Simulation summary

When PdAg4Au2 (Cmmm) is calculated with r²SCAN, the mean atomic volume is 18.1 A^3/atom.